DFT results

[DFT-r2SCAN] Fr2SbF8 (space group C2/m): effective mass of electrons along the crystallographic c axis = 26 m_e
[DFT-r2SCAN] Cs₂Cu(SeO₄)₂ (space group #2): electron effective mass me* along the a direction = 18 m_e
[DFT-r2SCAN] BaGe2 (space group Pnma): effective electron mass in the b direction = 0.44 m_e, effective mass of electrons along the crystallographic c axis = 0.44 m_e, electron effective mass me* along the a direction = 0.86 m_e
[DFT-r2SCAN] K2SrP2O7 (space group P21/c): electron mass 11° off the [101̄] direction = 0.51 m_e, effective electron mass in the b direction = 0.52 m_e, electron mass 16° off the [101] direction = 0.54 m_e
[r²SCAN+rVV10] Rb-struvite (RbMgPO₄·6H₂O): electron effective mass me* along the a direction = 0.49 m_e, effective mass of electrons along the crystallographic c axis = 0.50 m_e, effective electron mass in the b direction = 0.51 m_e
[DFT-r2SCAN] K₇SrLu₂B₁₅O₃₀ (space group #155): electron mass m* in the basal (ab) plane = 0.64 m_e, effective mass of electrons along the crystallographic c axis = 0.62 m_e
[r²SCAN+rVV10] RbKSrH₄ (space group #107): electron mass m* in the basal (ab) plane = 0.65 m_e, effective mass of electrons along the crystallographic c axis = 8.5 m_e
[r²SCAN+rVV10] ordered Rb₀.₅K₀.₅MgBi (space group #99): electron mass m* in the basal (ab) plane = 0.099 m_e, effective mass of electrons along the crystallographic c axis = 0.12 m_e
[r²SCAN+rVV10] C6H4BrNO (space group P21/c): effective electron mass in the b direction = 6.8 m_e, effective mass of electrons along the crystallographic c axis = 11 m_e
[r²SCAN+rVV10] CsPaCl₅ (space group #15): effective mass of electrons along the crystallographic c axis = 8.8 m_e
[r²SCAN+rVV10] Li₂Ba₄Cd₃P₆ (space group #63): electron effective mass me* along the a direction = 0.35 m_e, effective mass of electrons along the crystallographic c axis = 0.39 m_e, effective electron mass in the b direction = 7.0 m_e
[DFT-r2SCAN] SrLaTcN₄ (space group #11): effective electron mass in the b direction = 0.98 m_e, electron mass 3° off the c-axis = 1.0 m_e, CB effective mass me* at 3° from the a* direction = 6.3 m_e